Mn2FeZn [P4/mmm] by r2SCAN meta-GGA (remark: doubtful: the cell isn't fully relaxed) -> unit-cell volume (4 atoms) 51.60 Å³
SnPbHf₂O₆ [R3m] by GGA-PBEsol -> unit-cell volume (hexagonal axes, 30 atoms) 427.4 Å³